DFT results

With PET-OMat-S (machine-learned potential), we obtain for InPdPtLa (R3m) a softest optical mode frequency at q = 0 (negative if unstable) of 69.15 cm⁻¹.
Calculations on MgBaO2 (P3121) with DFT (r2SCAN) (remark: without LO-TO splitting) yield a highest Γ-point phonon frequency of 637 cm⁻¹.
With DFT (r2SCAN), we obtain for Mo2SrBaO8 (I-4m2) an elastic constant C11 of 112 GPa, an elastic constant C12 of 20.7 GPa, an elastic constant C13 of 35.9 GPa, an elastic constant C33 of 144 GPa, an elastic constant C44 of 17.7 GPa and an elastic constant C66 of 2.2 GPa.
Calculations on MnLi3NaH6 (R-3m) with DFT (r2SCAN) yield an energy offset ΔE to the next same-spin valence band of 0.00 eV.
With r2SCANh, we obtain for Zn2CdS3 (Cc) an optical permittivity ε_opt of 5.22, a frequency of the lowest Γ-point optical mode of 56 cm⁻¹ and a highest zone-centre vibrational frequency including the LO shift of 341 cm⁻¹.
Calculations on GaZn2AgBa (Imm2) (under 4 GPa pressure) with DFT-PBEsol yield an average DOS within approximately ±0.2 eV of the Fermi level of 0.481 states/eV per atom.
Calculations on a (121)-oriented surface of orthorhombic TiCaO3 (Pnma) with HSE06, as a correction to r2SCAN yield a surface ionization energy (HSE06) of 7.51 eV and a surface electron affinity (EA) from the HSE06 hybrid functional of 3.58 eV.
With DFT-PBEsol, we obtain for Cu3AgNi (Imm2) a softest optical mode frequency at q = 0 (negative if unstable) of 102.8 cm⁻¹.
Calculations on Ga9Pd4La11 (Cmmm) with DFT (r2SCAN) yield a free-carrier plasma frequency of 2.54 eV, a root-mean-square Fermi velocity of 3.38 ×10⁵ m/s, a ρλ of 27.9 ×10⁻¹⁶ Ω m², a minimum plasma energy ħω_p of 1.38 eV, a maximum Drude plasma frequency of 3.75 eV and a ρλ along the most favorable axis of 13.8 ×10⁻¹⁶ Ω m².
Calculations on W4S6TeSe (Pm) with MACE-MPA-0+D3(BJ) (machine-learned potential) yield a bulk modulus B of 66 GPa.
Calculations on Ru4MgSr10O20 (I4/m) with DFT (r2SCAN) yield a B/G of 1.78, a longitudinal sound velocity of 6.45 km s⁻¹, a vt of 3.65 km s⁻¹, a Debye-averaged speed of sound of 4.06 km s⁻¹, a θD of 506 K and a κL,min of 1.3 W/mK.
With DFT (r2SCAN), we obtain for Ca2InGa2 (Cmmm) a volume-normalized absorption cross section of a small nanosphere in water (400–700 nm) of 22 μm²/μm³ and a volume-normalized absorption cross section of a small nanosphere in water (700–1350 nm) of 5.7 μm²/μm³.
Calculations on Mg6S2SeTe3 (P3m1) with DFT-PBEsol yield a reciprocal of the direction-averaged inverse hole effective mass of 0.501 m₀.
Calculations on the tetragonal AgTaF6 (001)/cubic Sc2O3 (100) heterojunction with r2SCAN+rVV10 with HSE06 band edges yield a valence band offset of AgTaF6 with respect to Sc2O3 of -0.72 eV and a conduction band offset of AgTaF6 with respect to Sc2O3 of -1.21 eV.
Calculations on AlLiSi2O6 (P21/c) with DFT (r2SCAN) yield a calculated density of 3.20 g/cm3. In experiments on AlLiSi2O6 (spodumene, C2/c), the density is 3.19 g/cm³ (calculated from X-ray cell).
Calculations on Ni(NH2SO3)2·4H2O (P-1) with hybrid DFT (HSE06) yield a calculated electronic band gap of 5.92 eV.